crystal & space group & theory & result \\
\hline
orthorhombic CaIrAl2 & Cmcm & DFT (r2SCAN) & iridium 5d occupation number per atom 8.4; centroid of the occupied Ir 5d PDOS (EF = 0) -2.87 eV; aluminum 3p occupation number per atom 2.3; centroid of the occupied Al 3p PDOS (EF = 0) -3.02 eV \\
monoclinic HfMn2Pd8 & C2/m & DFT (r2SCAN) & hafnium 5d occupation number per atom 2.7; centroid of the occupied Hf 5d PDOS (EF = 0) -3.35 eV; manganese 3d occupation number per atom 5.4; centroid of the occupied Mn 3d PDOS (EF = 0) -3.32 eV; palladium 4d occupation number per atom 9.4; centroid of the occupied Pd 4d PDOS (EF = 0) -3.00 eV \\
monoclinic Tl2Mn2TiS6 & C2/m & DFT (r2SCAN) & thallium 6s occupation number per atom 1.8; centroid of the occupied Tl 6s PDOS (EF = 0) -5.13 eV; thallium 6p occupation number per atom 1.0; manganese 3d occupation number per atom 5.2; centroid of the occupied Mn 3d PDOS (EF = 0) -3.57 eV; titanium 3d occupation number per atom 2.5 \\
trigonal NiPd2F9 & P321 & r2SCAN+U & nickel 3d occupation number per atom 8.0; occupied Ni 3d band centre relative to the VBM -3.55 eV; palladium 4d occupation number per atom 7.7; occupied Pd 4d band centre relative to the VBM -4.04 eV; fluorine 2p occupation number per atom 5.6; occupied F 2p band centre relative to the VBM -4.36 eV \\
La4Pd12P & I4mm & DFT (r2SCAN) & phosphorus 3p occupation number per atom 3.7; centroid of the occupied P 3p PDOS (EF = 0) -4.87 eV \\
hexagonal SrNi2Ga9 & P6/mmm & DFT (r2SCAN) & nickel 3d occupation number per atom 8.8; centroid of the occupied Ni 3d PDOS (EF = 0) -3.00 eV; gallium 4s occupation number per atom 1.1; centroid of the occupied Ga 4s PDOS (EF = 0) -6.61 eV; gallium 4p occupation number per atom 2.1; centroid of the occupied Ga 4p PDOS (EF = 0) -4.28 eV \\
monoclinic Ta4V2Ga3C3 & C2/c & DFT (r2SCAN) & tantalum 5d occupation number per atom 3.9; centroid of the occupied Ta 5d PDOS (EF = 0) -3.67 eV; vanadium 3d occupation number per atom 3.9; centroid of the occupied V 3d PDOS (EF = 0) -2.56 eV; gallium 4s occupation number per atom 1.1; centroid of the occupied Ga 4s PDOS (EF = 0) -6.89 eV \\
orthorhombic Sc5Ni4Ge4Si2 & Immm & DFT (r2SCAN) & germanium 4p occupation number per atom 3.2; centroid of the occupied Ge 4p PDOS (EF = 0) -3.39 eV; silicon 3p occupation number per atom 3.2; centroid of the occupied Si 3p PDOS (EF = 0) -3.32 eV \\
Au2BiSb3 & R-3 & r2SCAN+rVV10 & gold 5d occupation number per atom 9.5; centroid of the occupied Au 5d PDOS (EF = 0) -5.41 eV; bismuth 6s occupation number per atom 1.9; centroid of the occupied Bi 6s PDOS (EF = 0) -11.05 eV; bismuth 6p occupation number per atom 3.2; centroid of the occupied Bi 6p PDOS (EF = 0) -3.10 eV \\
tetragonal GdFeCoSi2 & I-4m2 & DFT (r2SCAN) & cobalt 3d occupation number per atom 8.0; centroid of the occupied Co 3d PDOS (EF = 0) -2.02 eV; silicon 3p occupation number per atom 3.0; centroid of the occupied Si 3p PDOS (EF = 0) -3.46 eV \\
trigonal NaAgHfF6 & P-31c & DFT (r2SCAN) & silver 4d occupation number per atom 10; occupied Ag 4d band centre relative to the VBM -0.51 eV; hafnium 5d occupation number per atom 1.4; occupied Hf 5d band centre relative to the VBM -4.98 eV; fluorine 2p occupation number per atom 5.6; occupied F 2p band centre relative to the VBM -3.98 eV \\
orthorhombic Y5AlBi2 & Pbam & r2SCAN+rVV10 & bismuth 6p occupation number per atom 3.8; centroid of the occupied Bi 6p PDOS (EF = 0) -3.07 eV \\
triclinic Ni3Mn2Sb(PO4)6 & P1 & r2SCAN+U & antimony 5p occupation number per atom 1.1; centroid of the occupied Sb 5p PDOS (EF = 0) -7.49 eV; phosphorus 3p occupation number per atom 1.1; centroid of the occupied P 3p PDOS (EF = 0) -5.51 eV; oxygen 2p occupation number per atom 5.1; centroid of the occupied O 2p PDOS (EF = 0) -3.45 eV \\
cubic AuHf4S8 & F-43m & DFT (r2SCAN) & gold 5d occupation number per atom 9.6; centroid of the occupied Au 5d PDOS (EF = 0) -4.37 eV; hafnium 5d occupation number per atom 2.6; sulfur 3p occupation number per atom 4.6; centroid of the occupied S 3p PDOS (EF = 0) -4.39 eV \\
monoclinic Mg2Cd2TeSe3 & C2 & r2SCAN+rVV10 & selenium 4p occupation number per atom 5.3; occupied Se 4p band centre relative to the VBM -1.87 eV \\
TiNiRhPd & Pmmm & DFT (r2SCAN) & titanium 3d occupation number per atom 2.8; centroid of the occupied Ti 3d PDOS (EF = 0) -2.64 eV; nickel 3d occupation number per atom 8.8; centroid of the occupied Ni 3d PDOS (EF = 0) -1.88 eV; rhodium 4d occupation number per atom 8.4; centroid of the occupied Rh 4d PDOS (EF = 0) -2.86 eV \\